First-principles data

## Ta$_{6}$O$_{13}$(TeO$_{3}$)$_{2}$ (No. 176), tungsten-for-tantalum substitution
hybrid DFT (HSE06) results
transition level above valence band (+1/0): 3.05 eV
transition level below conduction band (+1/0): 1.29 eV
transition level above valence band (0/-1): 3.75 eV
transition level below conduction band (0/-1): 0.59 eV

## ZnAlPSe (R3m), Se vacancy
DD-RSH-CAM results
remark: further charges may be stable
transition level above valence band (+2/0): 1.35 eV
transition level below conduction band (+2/0): 1.87 eV
transition level above valence band (0/-1): 2.67 eV
transition level below conduction band (0/-1): 0.55 eV
transition level above valence band (-1/-2): 2.72 eV
transition level below conduction band (-1/-2): 0.49 eV

## HfZrO4 (Pc), Ga on Hf's site next to Mg on Hf's site, an ordered alloy
DFT (r2SCAN) results
remark: the host may rearrange around Ga_Hf–Mg_Hf(+2); the host may rearrange around Ga_Hf–Mg_Hf(+1)
transition level above valence band (+2/+1): -0.14 eV

## In2AlN3 (Cmc21), interstitial H
hybrid DFT (HSE06) results
transition level above valence band (+1/0): 2.04 eV
transition level below conduction band (+1/0): 0.02 eV

## Cu$_{6}$SnWSe$_{8}$ (No. 216), tungsten antisite on the tin site
r2SCAN with HSE06 band edges results
remark: further charges may be stable
transition level above valence band (+2/+1): 0.54 eV
transition level below conduction band (+2/+1): 0.51 eV
transition level above valence band (+1/0): 0.78 eV
transition level below conduction band (+1/0): 0.27 eV

## Ba$_{3}$Hf$_{2}$O$_{7}$ (No. 139), hafnium monovacancy
hybrid DFT (HSE06) results
transition level above valence band (-3/-4): 1.71 eV
transition level below conduction band (-3/-4): 3.48 eV

## BaHfN$_{2}$ (No. 129), nitrogen monovacancy, site 2c at 0.25 0.25 0.68
DD-RSH-CAM results
remark: further charges may be stable
transition level above valence band (+2/+1): 1.13 eV
transition level below conduction band (+2/+1): 1.48 eV
transition level above valence band (+1/0): 2.61 eV
transition level below conduction band (+1/0): 0.00 eV

## β-trisilicon tetranitride, gold interstitial
r2SCAN with HSE06 band edges results
transition level above valence band (+1/0): 3.18 eV
transition level below conduction band (+1/0): 2.59 eV
transition level above valence band (0/-1): 3.39 eV
transition level below conduction band (0/-1): 2.38 eV

## Ga$_{2}$AlN$_{3}$ (No. 44), nitrogen antisite on the aluminum site
hybrid DFT (HSE06) results
transition level above valence band (+2/+1): 1.09 eV
transition level below conduction band (+2/+1): 2.68 eV
transition level above valence band (+1/0): 2.19 eV
transition level below conduction band (+1/0): 1.58 eV
transition level above valence band (0/-1): 2.46 eV
transition level below conduction band (0/-1): 1.31 eV

## strontium tungsten oxide (SrWO$_{4}$) (No. 125), fluorine-for-oxygen substitution
hybrid DFT (HSE06) results
transition level above valence band (+1/0): 4.22 eV
transition level below conduction band (+1/0): 1.12 eV

## AgZn2InS4 (I-42m), Zn vacancy
r2SCAN with HSE06 band edges results
remark: further charges may be stable
transition level above valence band (+2/0): 0.24 eV
transition level below conduction band (+2/0): 1.94 eV
transition level above valence band (0/-1): 0.40 eV
transition level below conduction band (0/-1): 1.78 eV
transition level above valence band (-1/-2): 1.05 eV
transition level below conduction band (-1/-2): 1.13 eV

## CuHg$_{2}$AlS$_{4}$ (No. 82), mercury antisite on the copper site
hybrid DFT (HSE06) results
remark: further charges may be stable
transition level above valence band (+1/0): 1.33 eV
transition level below conduction band (+1/0): 0.00 eV

## amorphous Al$_{25}$Hf$_{12.5}$O$_{62.5}$, carbon-for-oxygen substitution, mean over sites
hybrid DFT (HSE06) results
remark: this method failed its lab check; a learned potential made the glass
transition level above valence band (+2/+1): 2.78 eV
transition level below conduction band (+2/+1): 2.95 eV
transition level above valence band (+1/0): 3.05 eV
transition level below conduction band (+1/0): 2.68 eV
transition level above valence band (0/-1): 3.58 eV
transition level below conduction band (0/-1): 2.15 eV

## barium dioxide (BaO$_{2}$) (No. 15), sulfur-for-oxygen substitution
hybrid DFT (HSE06) results
transition level above valence band (+1/0): 0.97 eV
transition level below conduction band (+1/0): 4.02 eV

## BeZnGe$_{2}$As$_{4}$ (No. 121), samarium-for-zinc substitution
r2SCAN with HSE06 band edges results
remark: 4f levels left out
transition level above valence band (+1/0): 0.45 eV
transition level below conduction band (+1/0): 0.01 eV

## amorphous Y$_{40}$O$_{60}$, cobalt-for-yttrium substitution, mean over sites
DFT (r2SCAN) results
remark: the same calculation in HSE06 failed its lab check; a learned potential made the glass
transition level above valence band (+1/0): 0.49 eV
transition level above valence band (0/-1): 1.48 eV
transition level above valence band (-1/-2): 3.12 eV

## monoclinic AgSnO(PO4) (C2/c), interstitial O (O_i)
hybrid DFT (HSE06) results
remark: further charges may be stable
transition level above valence band (-1/-2): 2.01 eV
transition level below conduction band (-1/-2): 1.19 eV

## C$_{10}$H$_{10}$Na$_{2}$O$_{8}$S$_{2}$ (No. 14), nitrogen-for-oxygen substitution, site 4e at 0.18 0.61 0.84
r2SCAN+rVV10 with HSE06 band edges results
transition level above valence band (0/-1): 2.95 eV
transition level below conduction band (0/-1): 0.79 eV

## ordered Sn$_{0.75}$Ge$_{0.25}$O$_{2}$ (No. 71), germanium self-interstitial
hybrid DFT (HSE06) results
remark: further charges may be stable
transition level above valence band (+4/+2): 1.75 eV
transition level below conduction band (+4/+2): 1.14 eV
transition level above valence band (+2/+1): 2.81 eV
transition level below conduction band (+2/+1): 0.08 eV
transition level above valence band (+1/0): 2.87 eV
transition level below conduction band (+1/0): 0.02 eV

## AgInSeS (No. 9), fluorine-for-sulfur substitution
hybrid DFT (HSE06) results
transition level above valence band (+1/0): 1.21 eV
transition level below conduction band (+1/0): 0.01 eV

## chalcopyrite copper thiogallate, sulfur self-interstitial
DD-RSH-CAM results
transition level above valence band (+1/0): 0.56 eV
transition level below conduction band (+1/0): 2.21 eV
transition level above valence band (0/-2): 2.76 eV
transition level below conduction band (0/-2): 0.01 eV

## dimagnesium silicate (Mg$_{2}$SiO$_{4}$) (No. 164), silicon antisite on the magnesium site, site 3f at 0.5 0 0.5
hybrid DFT (HSE06) results
remark: further charges may be stable
transition level above valence band (+2/0): 5.36 eV
transition level below conduction band (+2/0): 1.31 eV

## rutile titanium(IV) oxide, chlorine-for-oxygen substitution
r2SCAN with HSE06 band edges results
remark: further charges may be stable
transition level above valence band (+1/0): 3.29 eV
transition level below conduction band (+1/0): 0.09 eV

## chalcopyrite silver aluminum disulfide, sulfur self-interstitial
hybrid DFT (HSE06) results
transition level above valence band (+1/0): 0.38 eV
transition level below conduction band (+1/0): 2.78 eV
transition level above valence band (0/-2): 2.49 eV
transition level below conduction band (0/-2): 0.66 eV

## wurtzite zinc monoxide, complex of a sodium-for-zinc substitution and an oxygen monovacancy
hybrid DFT (HSE06) results
transition level above valence band (+1/-1): 2.16 eV
transition level below conduction band (+1/-1): 0.37 eV

## yttrium vanadate (YVO$_{4}$) (No. 63), neodymium-for-yttrium substitution
hybrid DFT (HSE06) results
remark: further charges may be stable; 4f levels left out
transition level above valence band (+2/0): 0.74 eV
transition level below conduction band (+2/0): 4.14 eV

## SrMg$_{3}$SiN$_{4}$ (No. 88), aluminum-for-silicon substitution
hybrid DFT (HSE06) results
remark: further charges may be stable
transition level above valence band (0/-1): 0.35 eV
transition level below conduction band (0/-1): 3.42 eV

## Sr$_{3}$In$_{2}$P$_{4}$ (No. 58), hydrogen interstitial
DD-RSH-CAM results
transition level above valence band (+1/-1): 1.15 eV
transition level below conduction band (+1/-1): 0.28 eV

## AgCuCdSiSe$_{4}$ (No. 82), nitrogen-for-selenium substitution
r2SCAN with HSE06 band edges results
remark: further charges may be stable
transition level above valence band (0/-1): 0.38 eV
transition level below conduction band (0/-1): 0.99 eV

## PtSnSe (No. 29), fluorine-for-selenium substitution
r2SCAN with HSE06 band edges results
remark: further charges may be stable
transition level above valence band (+1/0): 0.64 eV
transition level below conduction band (+1/0): 0.00 eV

## cubic indium sesquioxide, complex of a carbon-for-oxygen substitution and a tungsten-for-indium substitution
DFT (r2SCAN) results
remark: the host may rearrange around C_O–W_In(+8); C_O–W_In(+8) may not be converged; C_O–W_In(+7) has rearranged away from the named sites; the host may rearrange around C_O–W_In(+7); C_O–W_In(+7) may not be converged; a level of C_O–W_In may be missing
transition level above valence band (+8/+7): -0.93 eV

## diselenium pentoxide (Se$_{2}$O$_{5}$) (No. 14), fluorine-for-oxygen substitution, site 4e at 0.21 0.61 0.88
hybrid DFT (HSE06) results
transition level above valence band (+1/-1): 2.04 eV
transition level below conduction band (+1/-1): 2.63 eV